Calculated properties

At the r²SCAN+U level, Ba₃NbO₉Ti₂ (#164) shows a 11 component of the elastic stiffness tensor in Voigt notation of 318 GPa, a 12 component of the elastic stiffness tensor in Voigt notation of 102 GPa, a 13 component of the elastic stiffness tensor in Voigt notation of 96.6 GPa, a 33 component of the elastic stiffness tensor in Voigt notation of 324 GPa, a 44 component of the elastic stiffness tensor in Voigt notation of 103 GPa and a 14 component of the elastic stiffness tensor in Voigt notation of 7.3 GPa.
At the DFT-r2SCAN level, GaMgNiSc (#216) shows a 11 component of the elastic stiffness tensor in Voigt notation of 119 GPa, a 12 component of the elastic stiffness tensor in Voigt notation of 77.1 GPa and a 44 component of the elastic stiffness tensor in Voigt notation of 69.1 GPa.
At the DFT-r2SCAN level, La2Pd4Ga3Sn (P-4m2) shows a 11 component of the elastic stiffness tensor in Voigt notation of 155 GPa, a 12 component of the elastic stiffness tensor in Voigt notation of 55.4 GPa, a 13 component of the elastic stiffness tensor in Voigt notation of 100 GPa, a 33 component of the elastic stiffness tensor in Voigt notation of 130 GPa, a 44 component of the elastic stiffness tensor in Voigt notation of 21.5 GPa and a 66 component of the elastic stiffness tensor in Voigt notation of 11.7 GPa.
According to DFT-r2SCAN, LaPdSn₂ (#11) has a 11 component of the elastic stiffness tensor in Voigt notation of 97.7 GPa, a 12 component of the elastic stiffness tensor in Voigt notation of 53.8 GPa, a 13 component of the elastic stiffness tensor in Voigt notation of 71.2 GPa, a 22 component of the elastic stiffness tensor in Voigt notation of 110 GPa, a 23 component of the elastic stiffness tensor in Voigt notation of 72.6 GPa and a 33 component of the elastic stiffness tensor in Voigt notation of 120 GPa.
According to DFT-r2SCAN, Cu2InF8 (C2/m) has a 44 component of the elastic stiffness tensor in Voigt notation of 30.1 GPa, a 55 component of the elastic stiffness tensor in Voigt notation of 19.5 GPa, a 66 component of the elastic stiffness tensor in Voigt notation of 30.4 GPa, a 15 component of the elastic stiffness tensor in Voigt notation of -20.4 GPa, a 25 component of the elastic stiffness tensor in Voigt notation of 7.5 GPa and a 35 component of the elastic stiffness tensor in Voigt notation of -2.6 GPa.
According to r²SCAN+rVV10, GeO₄Pt (#12) has a 46 component of the elastic stiffness tensor in Voigt notation of -68.2 GPa.
At the DFT-r2SCAN level, Al₂BFe₆ (#189) shows a 11 component of the elastic stiffness tensor in Voigt notation of 232 GPa, a 12 component of the elastic stiffness tensor in Voigt notation of 106 GPa, a 13 component of the elastic stiffness tensor in Voigt notation of 117 GPa, a 33 component of the elastic stiffness tensor in Voigt notation of 232 GPa and a 44 component of the elastic stiffness tensor in Voigt notation of 98.7 GPa.
At the r²SCAN+rVV10 level, MnTiSe3 (P21/m) shows a 44 component of the elastic stiffness tensor in Voigt notation of 14.2 GPa, a 55 component of the elastic stiffness tensor in Voigt notation of 12.5 GPa, a 66 component of the elastic stiffness tensor in Voigt notation of 27.5 GPa, a 15 component of the elastic stiffness tensor in Voigt notation of 1.6 GPa, a 25 component of the elastic stiffness tensor in Voigt notation of -2.3 GPa and a 35 component of the elastic stiffness tensor in Voigt notation of 1.4 GPa.
According to DFT-r2SCAN, Mn₂Pt₄Rh₃ (#12) has a 44 component of the elastic stiffness tensor in Voigt notation of 132 GPa, a 55 component of the elastic stiffness tensor in Voigt notation of 91.3 GPa, a 66 component of the elastic stiffness tensor in Voigt notation of 129 GPa, a 15 component of the elastic stiffness tensor in Voigt notation of 19.8 GPa, a 25 component of the elastic stiffness tensor in Voigt notation of 5.0 GPa and a 35 component of the elastic stiffness tensor in Voigt notation of -22.0 GPa.
According to r²SCAN+rVV10, C₂₈H₂₂N₄O₂ (#2) has a 44 component of the elastic stiffness tensor in Voigt notation of 6.0 GPa, a 55 component of the elastic stiffness tensor in Voigt notation of 4.7 GPa, a 66 component of the elastic stiffness tensor in Voigt notation of 10.7 GPa, a 14 component of the elastic stiffness tensor in Voigt notation of 1.9 GPa, a 15 component of the elastic stiffness tensor in Voigt notation of 1.9 GPa and a 16 component of the elastic stiffness tensor in Voigt notation of 2.5 GPa.
According to r²SCAN+rVV10, AsNP₂Sr₆ (#14) has a 44 component of the elastic stiffness tensor in Voigt notation of 24.3 GPa, a 55 component of the elastic stiffness tensor in Voigt notation of 15.2 GPa, a 66 component of the elastic stiffness tensor in Voigt notation of 23.4 GPa, a 15 component of the elastic stiffness tensor in Voigt notation of 1.3 GPa, a 25 component of the elastic stiffness tensor in Voigt notation of 8.5 GPa and a 35 component of the elastic stiffness tensor in Voigt notation of -8.2 GPa.
According to DFT-r2SCAN, Hf3Pt4 (R-3) has a 11 component of the elastic stiffness tensor in Voigt notation of 249 GPa, a 12 component of the elastic stiffness tensor in Voigt notation of 186 GPa, a 13 component of the elastic stiffness tensor in Voigt notation of 159 GPa, a 33 component of the elastic stiffness tensor in Voigt notation of 320 GPa, a 44 component of the elastic stiffness tensor in Voigt notation of 40.6 GPa and a 14 component of the elastic stiffness tensor in Voigt notation of -0.5 GPa.
According to r²SCAN+U, Ba2NdMoO6 (P-1) has a 24 component of the elastic stiffness tensor in Voigt notation of -11.6 GPa, a 25 component of the elastic stiffness tensor in Voigt notation of 2.9 GPa, a 26 component of the elastic stiffness tensor in Voigt notation of -25.6 GPa, a 34 component of the elastic stiffness tensor in Voigt notation of -2.1 GPa, a 35 component of the elastic stiffness tensor in Voigt notation of -6.5 GPa and a 36 component of the elastic stiffness tensor in Voigt notation of 40.2 GPa.
At the DFT-r2SCAN level, Co₃PdSb₈ (#10) shows a 44 component of the elastic stiffness tensor in Voigt notation of 48.0 GPa, a 55 component of the elastic stiffness tensor in Voigt notation of 94.8 GPa, a 66 component of the elastic stiffness tensor in Voigt notation of 82.7 GPa, a 15 component of the elastic stiffness tensor in Voigt notation of -5.0 GPa, a 25 component of the elastic stiffness tensor in Voigt notation of -5.2 GPa and a 35 component of the elastic stiffness tensor in Voigt notation of 4.6 GPa.
According to r²SCAN+rVV10, C11H11N5O4 (P-1) has a 24 component of the elastic stiffness tensor in Voigt notation of -1.8 GPa, a 25 component of the elastic stiffness tensor in Voigt notation of 0.4 GPa, a 26 component of the elastic stiffness tensor in Voigt notation of 14.7 GPa, a 34 component of the elastic stiffness tensor in Voigt notation of 2.9 GPa, a 35 component of the elastic stiffness tensor in Voigt notation of 9.6 GPa and a 36 component of the elastic stiffness tensor in Voigt notation of 1.7 GPa.
At the DFT-r2SCAN level, FeNi₄Zn₃ (#123) shows a 11 component of the elastic stiffness tensor in Voigt notation of 224 GPa, a 12 component of the elastic stiffness tensor in Voigt notation of 102 GPa, a 13 component of the elastic stiffness tensor in Voigt notation of 161 GPa, a 33 component of the elastic stiffness tensor in Voigt notation of 206 GPa, a 44 component of the elastic stiffness tensor in Voigt notation of 119 GPa and a 66 component of the elastic stiffness tensor in Voigt notation of 74.5 GPa.